DFT results

According to r2SCAN+rVV10, trigonal NaBaCu$_{2}$As$_{2}$ (space group P-3m1, No. 164) has a cell volume of 132.0 Å³ and a number of formula units Z of 1.
At the r2SCAN level, ordered Hf$_{0.5}$Zr$_{0.5}$O$_{2}$ (space group P2$_{1}$, No. 4) shows a volume of the conventional unit cell (12 atoms) of 134.8 Å³.
At the PBEsol level, rhombohedral BZO (space group R-3c, No. 167) shows a volume of the unit cell (hexagonal axes, 30 atoms) of 437.3 Å³.
According to SevenNet-0 (machine-learned potential), rhombohedral ordered ZnIn$_{0.5}$Al$_{1.5}$O$_{4}$ (space group R-3m, No. 166) has a unit cell volume (hexagonal axes) of 446.4 Å³ and a number of atoms in the cell of 42.
According to r2SCAN, orthorhombic Sr$_{2}$Pd$_{5}$As$_{3}$ (space group Ibam, No. 72) has a unit cell volume of 800.0 Å³ and a number of atoms in the cell of 40.
According to r2SCAN, tetragonal CuCd$_{2}$InS$_{4}$ (space group I-42m, No. 121) has a volume of the conventional unit cell (Z = 2) of 370.9 Å³.
According to PBE, NaSc3HgSbAs3 (space group R3m) has a cell volume V (hexagonal axes, Z = 3) of 782.7 Å³.
At the PBEsol level, tetragonal AgCu$_{2}$BiF$_{8}$ (space group I-4, No. 82) shows a conventional cell volume of 318.4 Å³ and a number of formula units Z of 2.
At the PET-MAD-S 1.6 (machine-learned potential) level, tetragonal LaRuSi$_{3}$ (space group I4mm, No. 107) shows a unit cell volume of 179.8 Å³ and a number of formula units Z of 2.
According to LDA, hexagonal boron nitride has a unit-cell volume (4 atoms) of 35.13 Å³.
At the PBEsol level, GeSi5 (space group P-3m1) shows a cell volume V of 246.7 Å³ and a number of atoms in the cell of 12.
According to PBE, cubic Ag$_{2}$LiScCl$_{6}$ (space group Fm-3m, No. 225) has a cell volume (Z = 4) of 954.2 Å³.
At the rVV10 level, monoclinic TiVPtSe$_{6}$ (space group Cm, No. 8) shows a unit cell volume (Z = 2) of 399.1 Å³.
According to BEEF-vdW, diaspore (aluminium oxyhydroxide) (space group Pnma, No. 62) has a unit cell volume (16 atoms) of 123.2 Å³.
At the PBE+D3 level, trigonal InGa$_{2}$PAs$_{2}$ (space group P3m1, No. 156) shows a conventional cell volume (Z = 1) of 146.0 Å³.
At the PBEsol level, VNbC2 (space group P-6m2) shows a cell volume (4 atoms) of 40.90 Å³.